First-principles data

| formula | space group | method | remark | result |
|---|---|---|---|---|
| Ta5GaAlSn | Fmmm | DFT-r2SCAN | - | lightness (L*) 77; a* 1; yellowness (b*) 1; colour coordinate C* (CIELAB) 1 |
| orthorhombic Ni<sub>3</sub>B(010)/cubic GaN(110) interface | - | r2SCAN+rVV10 | - | shortest film–substrate distance 1.83 Å; dipole-induced potential shift at the interface 0.0907 eV |
| Li4Ca(BO3)2 | Pnnm | DFT-r2SCAN | - | electron effective mass along [001] 0.45 m_0; effective electron mass in the a direction 0.79 m_0; m<sub>e</sub>* along b 0.82 m_0 |
| MnN<sub>2</sub>F<sub>4</sub> | C2/m | r2SCAN+U+rVV10 shifted to the HSE06 gap | - | direct-transition absorption onset at α = 1 × 10⁴ cm⁻¹ 3.75 eV; calculated absorption onset relative to the band gap 0.63 eV; direct-transition absorption onset at α = 10 × 10⁴ cm⁻¹ 5.71 eV; α<sub>direct</sub> at λ = 589 nm 0.00 per μm; photovoltaic efficiency limit of a 0.5 μm film from direct optical transitions 0.5 % |
| ScTiSi | P-62m | DFT-r2SCAN | - | formation energy -0.67 eV per atom |
| Fr<sub>2</sub>Mg<sub>2</sub>Po<sub>3</sub> | C2/m | r2SCAN+rVV10 | - | m<sub>e</sub>* (DOS) 0.16 m_0; effective density of states at the conduction band edge at 300 K 1.6e+18 per cm³; energy of the next conduction band above the lowest one 1.21 eV; hole eff. mass 1.2 m_0; effective hole mass for density of states calculations 2.0 m_0; effective density of states at the valence band edge at 300 K 7.3e+19 per cm³ |
| La6RuIn2 | P-62m | DFT-r2SCAN | - | mass per unit volume 6.74 g/cm³ |
| melt-quenched amorphous Hf<sub>0.51</sub>Al<sub>0.49</sub>O<sub>0.952</sub>N<sub>0.535</sub> | - | r2SCAN+rVV10 | a learned potential made the glass | minimum thermal conductivity κ<sub>min</sub> at 300 K from the Cahill model 1.1 W/(m K); high-temperature k<sub>min</sub> from the Cahill model 1.3 W/(m K); longitudinal speed of sound 5.68 km/s; shear sound velocity 3.03 km/s |
| Hf<sub>4</sub>AuAlN<sub>2</sub> | P-6m2 | DFT-r2SCAN | - | absorption cross section per particle volume (C<sub>abs</sub>/V) for a small sphere immersed in water, 400 to 700 nm 15 μm²/μm³; absorption cross section per particle volume (C<sub>abs</sub>/V) for a small sphere immersed in water, 700 to 1350 nm 4.1 μm²/μm³ |
| NbV<sub>2</sub>Sn | P4/mmm | r2SCAN+SOC | - | orbital moment per V atom (M ∥ c) -0.026 Bohr magnetons; orbital magnetic moment of vanadium with spins along the a axis -0.027 Bohr magnetons |
| SrC<sub>2</sub>O<sub>2</sub>N<sub>2</sub> | R3c | DFT-r2SCAN | signs depend on the cell's orientation | nonlinear optical coefficient d<sub>22</sub> -3.28 pm/V; nonlinear optical coefficient d<sub>31</sub> 0.16 pm/V; nonlinear optical coefficient d<sub>33</sub> 0.14 pm/V |
| CrNb<sub>2</sub>O<sub>6</sub> | C2/m | r2SCAN+U | - | mean-field transition temperature T<sub>MF</sub> 54 K; θ<sub>CW</sub> 46 K |